DFT results

According to HSE06, NiAs-type BaO in P63/mmc (-1% biaxial strain in the (11-20) plane) has a minimum optical phonon frequency ω<sub>min</sub> at the Γ point (imaginary modes negative) of 79.39 cm^-1.